DFT results

Calculations on Co₂Ru₄Ge₂Si (space group Amm2, #38) with GGA-PBEsol yield a conventional cell volume (18 atoms) of 231.0 Å³ and a volume per atom of 12.83 Å³.

Calculations on alpha-Ti (space group P6₃/mmc, #194) with GGA-PBEsol yield a conventional cell volume of 33.39 Å³, a number of atoms in the cell of 2 and a volume per atom of 16.70 Å³.

With r²SCAN, we obtain for hexagonal GdInO₃ a conventional cell volume of 432.3 Å³ and a number of formula units Z of 6.

Calculations on SrCaSn (space group Pnma, #62) with r2SCAN+rVV10 yield a conventional cell volume of 414.1 Å³ and a number of atoms in the cell of 12.

Calculations on CaMn3V4O12 (space group Im-3) with r²SCAN yield a conventional cell volume (40 atoms) of 400.8 Å³.

Calculations on B2 LaTl with GGA-PBE yield a conventional cell volume of 63.72 Å³, a number of atoms in the cell of 2 and a volume per atom of 31.86 Å³.

With GGA-PBEsol, we obtain for LiO₃Cl (space group P2₁/m, #11) a conventional cell volume of 132.1 Å³ and a number of atoms in the cell of 10.

With r²SCAN, we obtain for Cu2InGaSe2Te2 (space group C2) a conventional cell volume of 415.2 Å³ and a number of formula units Z of 2.

Calculations on WOsB₄ (space group P-6m2, #187) with r²SCAN yield a conventional cell volume (Z = 1) of 55.44 Å³ and a volume per atom of 9.240 Å³.

Calculations on ScVN₂ (space group Fd-3m, #227) with r²SCAN yield a conventional cell volume of 640.6 Å³ and a number of formula units Z of 16.

With GGA-PBE, we obtain for MoCo (space group P-6m2, #187) a conventional cell volume (2 atoms) of 26.77 Å³.

Calculations on Ta₂ZrSi₂C₅ (space group P3m1, #156) with HSE yield a conventional cell volume of 129.5 Å³ and a number of atoms in the cell of 10.

With GGA-PBEsol, we obtain for ordered Cd₀.₂₅Zn₀.₇₅Se (space group Pm, #6) a conventional cell volume (8 atoms) of 189.7 Å³.

With r²SCAN, we obtain for NaSbTeO₆ (space group Imma, #74) a conventional cell volume (36 atoms) of 524.9 Å³.

With GGA-PBE, we obtain for alpha-GeTe (space group R3m, #160) a conventional cell volume (hexagonal axes, Z = 3) of 167.4 Å³.

With r²SCAN, we obtain for TiHfGaAl (space group Pmmm) a conventional cell volume of 68.13 Å³ and a number of formula units Z of 1.

With WC, we obtain for Rh₃Ga (space group Fm-3m, #225) (remark: doubtful) a conventional cell volume of 224.4 Å³ and a number of formula units Z of 4.

Calculations on Sb4O2S2TeSe (space group P1) with MACE-MPA-0+D3(BJ) (machine-learned potential) yield a conventional cell volume (10 atoms) of 232.3 Å³.

With LDA, we obtain for MgGa (space group R-3m, #166) a conventional cell volume (hexagonal axes, Z = 3) of 113.3 Å³ and a volume per atom of 18.88 Å³.

With rev-vdW-DF2, we obtain for In₂Al₂PSb₃ (space group P3m1, #156) a conventional cell volume of 241.7 Å³ and a number of formula units Z of 1.

Calculations on KTe₃O₆F (space group R-3, #148) with r²SCAN yield a conventional cell volume (hexagonal axes) of 1095 Å³, a number of formula units Z of 6 and a volume per atom of 16.59 Å³.

With r2SCAN+rVV10, we obtain for La₄P₂SeCl (space group P2/m, #10) a conventional cell volume (Z = 1) of 218.8 Å³.

With MACE-MPA-0 (machine-learned potential), we obtain for Zr6BSi2 (space group P-62m) a conventional cell volume (9 atoms) of 165.7 Å³.

Calculations on SbN2Se2 (space group C2/m) with r2SCAN+D3(BJ) yield a conventional cell volume of 253.4 Å³ and a number of atoms in the cell of 10.

With rVV10, we obtain for NbTe₂IBr (space group P-1, #2) a conventional cell volume (10 atoms) of 314.1 Å³.

Calculations on La5Te5S (space group C2/m) with r2SCAN+rVV10 yield a conventional cell volume of 762.1 Å³ and a number of formula units Z of 2.

Calculations on Zr2Co3CuAl2 (space group P3m1) with r²SCAN yield a conventional cell volume (8 atoms) of 119.2 Å³ and a volume per atom of 14.90 Å³.

Calculations on Be2Sn2P3Sb (space group P1) with GGA-PBEsol (remark: doubtful: it relaxed to a cell whose proportions differ from the given one's by over 8%) yield a conventional cell volume (8 atoms) of 170.4 Å³.

With PET-MAD-S 1.6 (machine-learned potential), we obtain for KTl2F7 (space group Cmmm) a conventional cell volume (20 atoms) of 328.9 Å³.

With MACE-MPA-0 (machine-learned potential), we obtain for VTaCSi (space group R3m, #160) a conventional cell volume (hexagonal axes, 12 atoms) of 156.1 Å³.

Calculations on rock-salt TiN (space group Fm-3m) with PW91 yield a conventional cell volume (8 atoms) of 76.75 Å³.

Calculations on Na₂Si₃O₇·H₂O (space group P2₁/c, #14) with r²SCAN yield a conventional cell volume of 736.2 Å³ and a number of formula units Z of 4.